Computed values

Within RPBE, cubic SiAs2 is found to have a unit-cell volume of 232.1 Å³ and a number of formula units Z of 4.
Zr3Ge3N8 (R3) was studied in DFT (PBEsol), where its unit-cell volume (hexagonal axes, 42 atoms) equals 524.2 Å³.
Within DFT (PBEsol), In2BSbAs2 (Imm2) is found to have a unit-cell volume (12 atoms) of 294.6 Å³.
Within DFT (r2SCAN), LuCo3O6 (C2/m) is found to have a cell volume of 209.4 Å³ and a number of atoms in the cell of 20.
Within r²SCAN0, Hf7Sn8TcF48 (Fm-3m) is found to have a unit cell volume of 5391 Å³, a number of formula units Z of 4 and a volume per atom of 21.06 Å³.
AuAg (Pm-3m) was studied in SCAN, where its cell volume V (Z = 1) equals 34.34 Å³.
AgInTe2 (I-42d) was studied in DFT (LDA), where its conventional cell volume equals 506.0 Å³ and its number of formula units Z equals 4.
Ga6As4PSb (P1) was studied in MACE-MPA-0 (machine-learned potential), where its volume of the unit cell (Z = 1) equals 290.2 Å³.
Within DFT (PBE), Al6Sb2PAs3 (Cm) is found to have a unit-cell volume (Z = 2) of 602.4 Å³.
Nb8V (I4/mmm) was studied in DFT (PBEsol), where its volume of the unit cell equals 305.9 Å³ and its number of atoms in the cell equals 18.
Within SCAN+rVV10, Cd3PtGa3Ge2 (P-62m) is found to have a unit cell volume of 167.2 Å³ and a number of formula units Z of 1.
Al8P7As (P3m1) was studied in DFT (r2SCAN), where its cell volume V equals 333.4 Å³ and its number of formula units Z equals 1.
CaSc2ZrO6 (I-42m) was studied in DFT (PBEsol), where its unit cell volume equals 240.6 Å³ and its number of formula units Z equals 2.
Within PET-OMAD-S (machine-learned potential), Na6GeTe (Pmmm) is found to have a unit cell volume of 299.0 Å³, a number of formula units Z of 1 and a volume per atom of 37.38 Å³.
RbYS2 (R-3m) was studied in DFT (r2SCAN), where its unit-cell volume (hexagonal axes) equals 328.8 Å³ and its number of atoms in the cell equals 12.
Within DFT (r2SCAN), Y5Rh4Ge10 (P4/mbm) is found to have a conventional cell volume (Z = 2) of 723.9 Å³.